| Formula | Space group | Functional | Result |
|---|---|---|---|
| InCuAg | R3m, no. 160 | PET-OMAD-S (machine-learned potential) | volume of the unit cell (hexagonal axes) 152.6 Å³; number of formula units Z 3 |
| RhTi3C2 | P6_3/mmc, no. 194 | r2SCAN | volume of the unit cell (Z = 2) 142.3 Å³ |
| Sc4CoPt2 | R-3m | r2SCAN | volume of the unit cell (hexagonal axes, Z = 3) 397.9 Å³ |
| VTi2C2N | I4mm, no. 107 | PBEsol | volume of the unit cell (12 atoms) 111.6 Å³ |
| Pb5Mg | P-62m, no. 189 | HSE06 | volume of the unit cell (6 atoms) 177.6 Å³; volume per atom 29.59 Å³ |
| Tl4CuIr3La2 | P-4m2, no. 115 | r2SCAN | volume of the unit cell (Z = 1) 228.7 Å³ |
| Nb7TiN8 | Pmmm, no. 47 | PET-OMAD-S (machine-learned potential) | volume of the unit cell (16 atoms) 166.0 Å³ |
| ordered Ga0.5Al0.5P0.25Sb0.75 | R3m, no. 160 | r2SCAN | volume of the unit cell (hexagonal axes, 24 atoms) 647.4 Å³; volume per atom 26.97 Å³ |
| Sn3BaLi | Pnma, no. 62 | r2SCAN | volume of the unit cell (Z = 4) 579.6 Å³ |
| Ca3Al3SbSi2O14 | P321 | r2SCAN | volume of the unit cell (Z = 1) 273.9 Å³; volume per atom 11.91 Å³ |
| BiSr3NaO6 | R-3c, no. 167 | PBE+D4 | volume of the unit cell (hexagonal axes) 1026 Å³; number of formula units Z 6; volume per atom 15.55 Å³ |
| GaInZn3O6 | R3m, no. 160 | SevenNet-l3i5+D3(BJ) (machine-learned potential) | volume of the unit cell (hexagonal axes) 409.7 Å³; number of atoms in the cell 33 |
| MoTe2O7 | P21/c | r2SCAN+rVV10 | volume of the unit cell 573.6 Å³; number of formula units Z 4; volume per atom 14.34 Å³ |
| Ba2UMnS6 | Fm-3m | r2SCAN | volume of the unit cell 1000 Å³; number of atoms in the cell 40 |
| scandium sesquiselenide (Sc2Se3) | Fddd, no. 70 | r2SCAN+rVV10 | volume of the unit cell 1906 Å³; number of atoms in the cell 80 |
| τ-boride Ni20Ti3B6 | - | r2SCAN | volume of the unit cell 1134 Å³; number of atoms in the cell 116; volume per atom 9.780 Å³ |